perturbation theory (r2SCAN) predicts that ScNbNi2Ge2 (space group R3m) has an electronic permittivity, as AMSET was given it of 19.6.

PBEsol predicts that CaCoCu₂O₄ (space group No. 123) has a bulk modulus of 102 GPa.

r2SCAN gives Sr₂IrAl₃ (space group No. 194) an interband ε2 (0.5 eV) of 46, an interband ε2 (0.75 eV) of 22, an interband ε2 (1 eV) of 25, an interband ε2 (1.25 eV) of 18, an interband ε2 (1.5 eV) of 17 and an interband ε2 (2 eV) of 16.

r2SCAN+rVV10 shifted to the HSE06 gap predicts that SrCaI₂Br₂ (space group No. 12) has a refractive index at 589 nm (nearly perpendicular to the bc plane) of 1.85, a refractive index at 589 nm (at 8° from c) of 1.87 and a refractive index at 589 nm (along b) of 1.88.

r2SCAN predicts that Mg4NiPtIn2 (space group P-6m2) has a permittivity at 633 nm (ε1) of -2.4 and a permittivity at 633 nm (ε2) of 21.

r2SCAN gives Ca₂Cu₄AsP₃ (space group No. 115) a resistivity times mean free path along worst axis of 74.0 ×10⁻¹⁶ Ω m².

r2SCAN predicts that Ti₇Rh (space group No. 71) has a log moment slope with log volume of 3.94.

r2SCAN predicts that Y₅Al₃ (space group No. 140) has a states at the Fermi level per eV per atom of its element (Y 4d) of 0.88 and a states at the Fermi level per eV per atom of its element (Al 3p) of 0.34.

r2SCAN predicts that Li₄CuAl₃O₈ (space group No. 166) has an energy above hull of 9 meV/atom, a cohesive energy of 5.27 eV/atom and a density of 3.83 g/cm³.

Tersoff (force field) gives Si₅C (space group No. 156) (ε_biax = +0.8% in the (0001) plane) a lowest optical phonon at the zone centre (negative if imaginary) of 130.8 cm⁻¹.

HSE06 gives AuNa₂Ag (space group No. 119) a density of states within about 0.4 eV of the Fermi level of 0.250 states/eV per atom and a highest zone-centre vibration of the computed cell of 201.9 cm⁻¹.

r2SCAN+U predicts that Cr₄OF₁₁ (space group No. 5) has a highest phonon frequency of 679 cm-1, a highest longitudinal phonon frequency at gamma of 674 cm-1, a mean phonon frequency of 338 cm-1, a Debye temperature of the mean phonon frequency of 649 K, a widest phonon gap of 17 cm-1 and a zero point energy of 62.9 meV/atom.

r2SCAN+SOC predicts that RbTi₂Br₆ (space group No. 12) has a spin magnetisation of 0.12 T.

HSE06 predicts that NaCo2(SeO4)2(OH)·H2O (space group Cm) has a sizes of the largest moments within atomic spheres (Co) of 2.61 μB.

r2SCAN+rVV10 gives Ba₃Ag₂As₄ (space group No. 12) a resistivity times mean free path along worst axis of 719 ×10⁻¹⁶ Ω m².

r2SCAN+U+rVV10 shifted to the HSE06 gap predicts that KNaFeCl₄ (space group No. 4) has a refractive index at 589 nm (at 3° from c) of 1.67, a refractive index at 589 nm (along b) of 1.68 and a refractive index at 589 nm (nearly perpendicular to the bc plane) of 1.69.

BLYP gives AlB2-type UB₂ a magnetic moment of 0.0 μB per atom.

r2SCAN predicts that Ca₂Cu₃Ga₅ (space group No. 72) has an interband ε2 (3 eV) of 7.6 and an interband ε2 (5 eV) of 5.9.

r2SCAN+rVV10 with HSE06 band edges gives GaGeTe/InSe bilayer (remark: this method failed a lab check: barrier for holes) a hole barrier from the lower sheet into the upper of -1.059 eV.

SevenNet-0 (machine-learned potential) predicts that CuInGaTe4 (space group P222) (remark: doubtful: it relaxed to a cell whose proportions differ from the given one's by over 8%) has a lowest optical phonon at the zone centre (negative if imaginary) of 39.08 cm⁻¹.

r2SCAN gives Sr₂PdPtSn₄ (space group No. 38) (remark: metallic, and in good metals electrons carry most of the heat) a bulk over shear modulus of 2.47, a longitudinal sound speed of 3.39 km/s, a transverse sound speed of 1.74 km/s, a mean sound speed of 1.95 km/s, a Debye temperature of 197 K and a minimum lattice thermal conductivity of 0.44 W/(m K).

GFN1-xTB (tight binding) predicts that CGe₂Si₅ (space group No. 121) has a lowest optical phonon at the zone centre (negative if imaginary) of 134.9 cm⁻¹.

r2SCAN+rVV10 gives VSb₂Se₄ (space group No. 12) a lattice constant a of 13.00 Å, a lattice constant b of 3.927 Å and a lattice constant c of 15.71 Å.

r2SCAN+U and HSE06 gives LaFeTeO₆ (space group No. 163) a static dielectric constant of 16.